Simulation summary

C₄H₈AgN₃S (P2₁/m) / r2SCAN+rVV10 / hole DOS effective mass 12 m_e / valence-band effective DOS at 300 K 1.1e+21 cm⁻³ / energy offset between the first and second valence bands 0.00 eV
NaMg2(SO3)2(OH)·H2O (P-1) / r2SCAN+rVV10 / hole DOS effective mass 6.2 m_e / valence-band effective DOS at 300 K 3.9e+20 cm⁻³ / energy offset between the first and second valence bands 0.32 eV
TiGeSe4 (Cmc21) / r2SCAN+rVV10 / hole DOS effective mass 0.68 m_e / valence-band effective DOS at 300 K 1.4e+19 cm⁻³ / energy offset between the first and second valence bands 0.54 eV
RbSbH₂Cl₈ (P-1) / r2SCAN+rVV10 / hole DOS effective mass 4.4 m_e / valence-band effective DOS at 300 K 2.3e+20 cm⁻³ / energy offset between the first and second valence bands 0.18 eV